[r2SCAN] Li2MnS4Sn (Pc, monoclinic): distance to the next valence band of its spin = 0.00 eV
[r2SCAN+U] F9Mn2Rb3Zn (P-3m1, trigonal): distance to the next valence band of its spin = 0.00 eV
[r2SCAN+rVV10] Cs2RhS4V (Fddd, orthorhombic): distance to the next valence band of its spin = 0.00 eV
[r2SCAN+U] Al2B2O7V (R32, rhombohedral): distance to the next valence band of its spin = 0.03 eV
[r2SCAN] AuF4Sr (I4/mcm, tetragonal): distance to the next valence band of its spin = 0.00 eV
[r2SCAN] Ba3IrO9Tb2 (P-3m1, trigonal): distance to the next valence band of its spin = 0.05 eV
[r2SCAN] B-type gadolinium(III) oxide: distance to the next valence band of its spin = 0.00 eV
[r2SCAN+rVV10] Cl8CsRb2Tc (P2/m, monoclinic): distance to the next valence band of its spin = 0.11 eV
[r2SCAN+U+rVV10] Br8Mn3Na2 (R-3m, rhombohedral): distance to the next valence band of its spin = 0.00 eV
[r2SCAN+U] Mg4Mo3O12 (Pnma, orthorhombic): distance to the next valence band of its spin = 0.00 eV
[r2SCAN+U] C2Fe2Li5O14P2 (P1, triclinic): distance to the next valence band of its spin = 1.18 eV
[r2SCAN+U] GeMnO6Te (P-31c, trigonal): distance to the next valence band of its spin = 0.00 eV